Computed values

According to r2SCAN, Ti3N2F2 (R-3m) has an energy of formation of -2.45 eV/atom.

At the r2SCAN level, Li2CeScSe4 (P2/m) shows a net moment of 0.12 μB/atom.

At the r2SCAN level, Y3Pd2Si4 (C2/m) shows a colour CIELAB (L*) of 74, a colour CIELAB (a*) of 4, a colour CIELAB (b*) of 14 and a colour CIELAB (C*) of 15.

At the r2SCAN+rVV10 level, bismuth disulfide (P2_1) shows an electrons per atom (filled shells, Bi 6s) of 1.9, a band centre from the valence band top (filled shells, Bi 6s) of -10.15 eV, an electrons per atom (filled shells, Bi 6p) of 2.2, an electrons per atom (filled shells, S 3p) of 4.5 and a band centre from the valence band top (filled shells, S 3p) of -2.69 eV.

According to SCAN+rVV10, TiSnPtSe6 (P312) (at a pressure of 6 GPa) has a volume of 21.2 Å³/atom.

According to r2SCAN+rVV10, La6BiSe3S2 (C2/m) has a reflectance (450 nm) of 22 %, a reflectance (550 nm) of 23 %, a reflectance (633 nm) of 17 % and a reflectance (650 nm) of 17 %.

At the r2SCAN with HSE06 band edges level, F at the O position in BaAg2O2 (I4_1/amd) shows a unpaired electrons (charge +1) of 0.00, a unpaired electrons (charge 0) of 1 and a unpaired electrons (charge -1) of 0.00.

According to r2SCAN, CeCo3B2 (P6/mmm) has a magnetisation of 0.001 T and a spin polarisation at Fermi level of 40 %.

According to LDA, InAlPSb (P222_1) has an energy of formation of -0.21 eV/atom.

According to r2SCAN with HSE06 band edges, a N vacancy in Ca3Ga2N4 (C2/c) (8f site, fractional coordinates 0.12, 0.33, 0.02) (remark: further charges may be stable) has an emission width at 300 K (hole capture at charge -1) of 0.49 eV.

At the r2SCAN level, a ScNb2Al4(1 0 1) slab (I4/mmm) (terminated by half a plane of Sc, with Nb beneath) shows a tensile surface stress averaged over directions of 0.7 N/m.

According to r2SCAN, ErFe2Ge2 (I4/mmm) has an electrons per atom (filled shells, Er 5d) of 2.3, a band centre from the Fermi level (filled shells, Er 5d) of -2.93 eV, an electrons per atom (filled shells, Fe 3d) of 6.7, a band centre from the Fermi level (filled shells, Fe 3d) of -2.78 eV, an electrons per atom (filled shells, Ge 4s) of 1.3 and a band centre from the Fermi level (filled shells, Ge 4s) of -9.51 eV.

At the r2SCAN level, ScHf2ZrC2N2 (R3m) shows a density of 9.32 g/cm³, an energy above competing phases of 2 meV/atom, a cohesive energy of 7.54 eV/atom and a states at Fermi level of 0.13 per eV per atom.

At the HSE06+BSE level, FrCs2TaO4 (I-42m) shows a binding energy of the lowest direct exciton of 0.753 eV and a refractive index at 589 nm with excitons of 1.788.

According to r2SCAN, LiAuF2 (R-3m) has an energy above hull of 22 meV/atom, a cohesive energy of 3.68 eV/atom, a density of 8.42 g/cm³ and a formation energy with spin-orbit coupling of -1.990 eV/atom.

According to PET-OMat-S (machine-learned potential), MoNiSn (P6_3/mmc) has a lowest optical phonon at the zone centre (negative if imaginary) of 67.76 cm⁻¹.

According to r2SCAN, ZnScInS4 (Imma) has a rms displacement along one axis at 298 K (Zn) of 0.102 Å, a rms displacement along one axis at 298 K (Sc) of 0.096 Å, a rms displacement along one axis at 298 K (In) of 0.102 Å and a rms displacement along one axis at 298 K (S) of 0.091 Å.

According to HSE06 + SOC, valence-band holes in calcium acid pyrophosphate (C2/c) (remark: The holes are so heavy that they may hop rather than move in bands, which the calculation assumes) has a Seebeck coefficient at 600 K (doping 1e+18 per cm³) of 820 μV/K, a Seebeck coefficient at 600 K (doping 1e+19 per cm³) of 622 μV/K, a Seebeck coefficient at 600 K (doping 1e+20 per cm³) of 423 μV/K and a Seebeck coefficient at 600 K (doping 1e+21 per cm³) of 226 μV/K.

At the MACE-MPA-0 (machine-learned potential) level, HfZn3Ga3 (R-3m) shows a shear modulus (Hill average) of 47.49 GPa, a Young's modulus (Hill average) of 121.5 GPa, an elastic constant C11 of 170.7 GPa, an elastic constant C12 of 64.06 GPa, an elastic constant C13 of 53.72 GPa and an elastic constant C33 of 145.9 GPa.

At the r2SCAN level, ScIr4Sn6 (I-42m) shows a states at the Fermi level per eV per atom of its element (Sc 3d) of 0.68, a states at the Fermi level per eV per atom of its element (Ir 5d) of 0.25, a states at the Fermi level per eV per atom of its element (Sn 5s) of 0.025 and a states at the Fermi level per eV per atom of its element (Sn 5p) of 0.19.

At the AM05 level, antifluorite magnesium plumbide shows a longitudinal speed of sound of 3.66 km/s, a transverse speed of sound of 2.17 km/s and a Debye temperature of 238 K. In the lab, it shows a Debye temperature of 274 K.

At the r2SCAN+rVV10 shifted to the HSE06 gap level, CsKHfSe3 (C2/c) shows a refractive index at long wavelengths of 2.18, an electronic permittivity of 4.74, a refractive index at 589 nm of 2.34, a birefringence at long wavelengths of 0.200, a birefringence at 589 nm of 0.305 and a Abbe number of 7.7.

At the r2SCAN with the coupling to phonons level, Y3NiAl3Ge2 (P-62m) shows a Sommerfeld coefficient γ in r2SCAN, with any correction for spin-orbit coupling of 12.48 mJ/(mol K²).

According to r2SCAN+D3(BJ), nitrogen (Immm) (at a pressure of 3 GPa) has a volume of 14.8 Å³/atom.

According to r2SCAN, UCoP2 (P4/nmm) has a resistivity times mean free path along worst axis of 55.5 ×10⁻¹⁶ Ω m² and a spin polarisation of current of -63 %.

According to rev-vdW-DF2, Hf3PtSe8 (P-3m1) has an energy of formation of -1.10 eV/atom.

According to r2SCAN+rVV10, Ag2ZnSnS4 (103) [I-42m] covered by Ti2AlC (0001) [P6_3/mmc] has a shortest distance across of 2.34 Å and an interface dipole of -0.94 eV.

According to r2SCAN, GaAl3As3Sb (Cm) (under biaxial strain of -1.5% in the (100) plane) has a lowest optical phonon at the zone centre (negative if imaginary) of 59.72 cm⁻¹.

At the r2SCAN level, Cd2Hg2SSe2Te (Amm2) shows a lowest optical phonon at the zone centre (negative if imaginary) of 15.89 cm⁻¹.

According to r2SCAN + SOC, C12H8CuIN4 (P-1) has a r2SCAN gap with the coupling of 1.26 eV.

According to r2SCAN+rVV10, Bi3AlS6 (Cmc2_1) has an elastic constant (C44) of 18.4 GPa, an elastic constant (C55) of 18.2 GPa and an elastic constant (C66) of 14.8 GPa.

At the r2SCAN level, the random-alloy phase of Nb2Al0.25In0.75C (P6_3/mmc) shows a mixing energy of 7.8 meV/atom, an interaction parameter of 0.167 eV per shared site, a density of 7.78 g/cm³ and a volume above Vegard's law of 0.2 %.